First-principles data

Formula, Theory, Ideal work of separation [J m⁻²], Shortest nearest-neighbor distance across the interface [angstrom], Dipole potential step across the interface [eV]
BaAu₂P₄(011) (Fddd) with a BN(0001) (P6₃/mmc) overlayer, r²SCAN+rVV10, 0.31, 3.23, -0.53
CdSe(110) (F-43m) with a K₂Se₃(100) (Cmc2₁) overlayer, r²SCAN+rVV10, 0.557, 2.69, -0.596